First-principles data

A neutral K interstitial in KCr5S8 (C2/m) (28-atom cell, from the pure elements) was studied in LDA (remark: not the ground state; doubtful: it includes the strain energy of another functional's geometry), where its E_form equals -0.6 eV.
A neutral N-on-C antisite in Mg2Zr4CN (P-3m1) (32-atom cell, from the pure elements) was studied in PBEsol, where its E_form equals -2.1 eV.
Neutral O at an interstitial site in Y8As4PSe3 (#166) (32-atom cell, μi = μi(pure element)) was studied in MS-B86bl (remark: doubtful: it includes the strain energy of another functional's geometry), where its E_form equals -2.7 eV.
A neutral Al vacancy (site 1 of 2) in InAl2BP4 (Pm) (32-atom cell, from the pure elements) was studied in r2SCAN, where its E_form equals 3.9 eV.
A neutral O vacancy in TiSiO4 (F-43m) (24-atom cell, from the pure elements) was studied in r2SCAN (remark: doubtful), where its E_form equals 6.1 eV.
Within r2SCAN, neutral Ir on the Rh site (next to 2 Ir and 10 Rh) in IrRh8 (#139) (Ir-rich environment, 27 atoms per supercell) is found to have an E_form of -0.1 eV.
Within HSE06, neutral O at an interstitial site in MoPt2 (#63) (Pt-rich environment, 36 atoms per supercell) (remark: doubtful: it includes the strain energy of another functional's geometry) is found to have an E_form of 1.4 eV.
A neutral vacant S site (next to 1 W and 2 Zr) in Zr2WMoS8 (#25) (24-atom cell, μi = μi(pure element)) was studied in r2SCAN+SOC (remark: doubtful: it includes the strain energy of another functional's geometry), where its E_form equals 2.3 eV.
Within r2SCAN, a neutral N vacancy in Na2B5C2N3 (C2) (N-rich) is found to have an E_form of 6.7 eV.
Within MACE-MPA-0 (machine-learned potential), a neutral Ag-on-Rh antisite in Rh2AgZn3 (P4/mmm) (24-atom cell, from the pure elements) is found to have an E_form of 0.7 eV.
Within HSE06, a neutral vacant Ta site (site 3 of 3) in TiTa3NbC5 (#8) (30-atom cell, μi = μi(pure element)) (remark: doubtful: it includes the strain energy of another functional's geometry) is found to have an E_form of 5.2 eV.
Neutral H at an interstitial site in Al2Se3 (aluminum selenide) (#156) (Se-rich environment, 45 atoms per supercell) was studied in rVV10, where its E_form equals 1.3 eV.
Within r2SCAN, a neutral vacant N site in ZrTi7N8 (#225) (N-rich growth conditions) is found to have an E_form of 2.9 eV.
Neutral Sb on the In site in Ca3InNSb2 (#71) (35-atom cell, μi = μi(pure element)) was studied in PET-OMAD-S (machine-learned potential), where its E_form equals 0.4 eV.
Within r2SCAN, a neutral vacant As site in Na2ThAs2 (#164) (45-atom cell, μi = μi(pure element)) is found to have an E_form of 4.2 eV.
Within r2SCAN, a neutral vacant Pd site (6-fold site) in Pd2AgS3 (#164) (36-atom cell, μi = μi(pure element)) is found to have an E_form of 3.2 eV.
A neutral vacant Si site in Zr3SiC (#63) (Si-rich growth conditions) was studied in r2SCAN, where its E_form equals 3.4 eV.
Within r2SCAN, a neutral vacant Sm site in SmH2 (samarium dihydride) (#225) (Sm-rich growth conditions) is found to have an E_form of 3.8 eV.
A neutral Te-on-Se antisite in YAgSeTe (Cmm2) (32-atom cell, from the pure elements) was studied in r2SCAN, where its E_form equals 0.7 eV.
A neutral Ge vacancy in Ta3Ge (I-4) (Ge-rich) was studied in r2SCAN, where its E_form equals 3.6 eV.
Within PBEsol, a neutral Bi-on-Ag antisite (site 2 of 3) in Ba2Ag4Sn3Bi (P-4m2) (30-atom cell, from the pure elements) (remark: doubtful) is found to have an E_form of 0.0 eV.
Within PBEsol, a neutral vacant vanadium site (next to 2 Rh and 6 V) in V8Rh (#139) (Rh-rich environment, 27 atoms per supercell) is found to have an E_form of 2.8 eV.
Within r2SCAN, a neutral vacant S site in lacunar spinel GaMo4S8 (#216) (16e site (0.14, 0.14, 0.14), under S-rich conditions) is found to have an E_form of 3.4 eV.
A neutral S vacancy (site 1 of 6) in CdZn7S6Se2 (P1) (32-atom cell, from the pure elements) was studied in r2SCAN, where its E_form equals 3.4 eV.